DFT results

We ran r²SCAN+SOC on electrons in RbTmS₂ in R3̄m and found that its Seebeck coefficient at 900 K (doping 1e+18 per cm³) is -673 μV/K, its Seebeck coefficient at 900 K (doping 1e+19 per cm³) is -475 μV/K, its Seebeck coefficient at 900 K (doping 1e+20 per cm³) is -280 μV/K and its Seebeck coefficient at 900 K (doping 1e+21 per cm³) is -113 μV/K.
We ran DFT (r2SCAN) on TiTaSbO₆ in P1̄ and found that its elastic constant (C44) is 67.1 GPa, its elastic constant (C55) is 68.5 GPa, its elastic constant (C66) is 79.5 GPa, its elastic constant (C14) is -0.5 GPa, its elastic constant (C15) is 3.6 GPa and its elastic constant (C16) is -2.7 GPa.
When ScNiCuAl in F4̄3m is calculated with DFT (r2SCAN), the plasma frequency is 5.09 eV, the rms Fermi velocity is 5.07 ×10⁵ m/s and the resistivity times mean free path is 9.87 ×10⁻¹⁶ Ω m².
When Te on As's site next to a vacancy of As in zinc-blende AlAs in F-43m is calculated with hybrid DFT (HSE06) (remark: Te_As–v_As can rearrange into a lower defect), the net spin moment (charge +2) is 0 μB and the net spin moment (charge 0) is 0 μB.
When NbRhIr₂ in P4/mmm (at the lattice parameters of NbRhCo₂) is calculated with SevenNet-l3i5 (machine-learned potential), the lowest optical phonon at the zone centre (negative if imaginary) is 112.0 cm⁻¹.
We ran DFT (r2SCAN) on Y₄SiPS₂ in P2/m and found that its mean interband ε2 from 800 to 2500 nm is 3.2.
When the 121Sb Mössbauer spectrum of BaAgAuSb₂ in I4̄m2 is calculated with r²SCAN+rVV10, the isomer shift against InSb (Sb) is 0.10 mm/s, the quadrupole coupling (Sb) is -11.33 mm/s, the field gradient Vzz (Sb) is 25.9 ×10²¹ V/m² and the field gradient's asymmetry (Sb) is 0.66.
When Ba₂RhAu in R3m is calculated with hybrid DFT (HSE06), the calculated band gap is 0.0 eV.